First-principles data

According to PBEsol+U, CdInAlO4 [R3m] has a volume of the conventional unit cell (hexagonal axes) of 256.6 Å³ and a number of formula units Z of 3.
According to DFT-PBEsol, Hf$_5$CoZn$_4$ [P4/mmm] has a volume of the conventional unit cell of 168.3 Å³ and a number of formula units Z of 1.
According to WC, Li2Cu6ZrTiTe8 [F-43m] has a volume of the conventional unit cell of 1783 Å³ and a number of formula units Z of 4.
At the HSEsol level, La$_2$SnTe$_3$ [P$\bar{4}$m2] shows a volume of the conventional unit cell of 184.1 Å³, a number of atoms in the cell of 6 and a volume per atom of 30.69 Å³.